DFT results

According to r2SCAN+rVV10, harmonic, AgCuGa2Te2Se2 (space group C2) has a lowest phonon among the waves that double the cell (negative if imaginary) by r2SCAN of 32 cm⁻¹, a highest phonon at Γ without the LO shift by r2SCAN of 231 cm⁻¹, a lowest optical phonon at Γ (negative if imaginary) by r2SCAN of 36 cm⁻¹, a mean phonon frequency by r2SCAN of 135 cm⁻¹, a zero-point energy by r2SCAN of 25.0 meV per atom and a ratio of the lowest phonon gap's upper edge to its lower (1 if there is no gap) by r2SCAN of 1.12.